r²SCAN predicts that MnRhZn [Cm] has an energy above hull (E_hull) of 0.0 meV atom⁻¹, an E_coh of 3.79 eV per atom, a density of states at the Fermi level of 0.35 per eV per atom, a bare electronic specific heat coefficient γ of 2.49 mJ/(mol K²) and a volumetric mass density of 8.98 g cm⁻³.